[PET-OMAD-S+D3(BJ) (machine-learned potential)] orthorhombic iodine (remark: doubtful: it relaxed to a cell whose proportions differ from the given one's by over 8%): unit cell volume = 282.1 Å³, number of atoms in the cell = 8
[vdW-DF3-opt1] RhPt2Cu5 (I4/mmm): unit cell volume (Z = 2) = 204.0 Å³, volume per atom = 12.75 Å³
[HSE06] Zr3GeO8 (I-42m): unit cell volume (Z = 2) = 261.4 Å³, volume per atom = 10.89 Å³
[PBEsol] Ru2PtCu2Al3 (Cmm2): unit cell volume = 214.1 Å³, number of atoms in the cell = 16
[r²SCAN] Sc4B3C (R-3m): unit cell volume (hexagonal axes, Z = 6) = 659.0 Å³
[r2SCAN+rVV10] BaAl2Se4 (I-4): unit cell volume (Z = 2) = 409.9 Å³
[SevenNet-l3i5 (machine-learned potential)] Pb2Si2CGe3 (Cmm2): unit cell volume = 756.7 Å³, number of formula units Z = 4
[r²SCAN] MgInF5 (C2/c): unit cell volume (Z = 4) = 366.0 Å³
[r²SCAN] Rb2Ag2SeTe (P-6m2): unit cell volume = 192.9 Å³, number of formula units Z = 1
[r²SCAN] C5A3 (pentacalcium trialuminate): unit cell volume (Z = 4) = 1272 Å³
[r2SCAN+rVV10] Cs3HgH4Cl (I4/mcm): unit cell volume (36 atoms) = 996.1 Å³
[PBE+U] LuNiF6 (P42/mcm): unit cell volume (16 atoms) = 187.4 Å³, volume per atom = 11.71 Å³
[GFN1-xTB (tight binding)] BC8 tin: unit cell volume (16 atoms) = 479.7 Å³
[PBEsol] Hf3Co3Ge2Si (P-6): unit cell volume (Z = 1) = 130.1 Å³
[PET-OMat-S (machine-learned potential)] LiAgHgSiSe3Te (P1): unit cell volume = 216.6 Å³, number of formula units Z = 1
[r²SCAN] Li6Pb2O5 (C2/m): unit cell volume = 327.6 Å³, number of atoms in the cell = 26, volume per atom = 12.60 Å³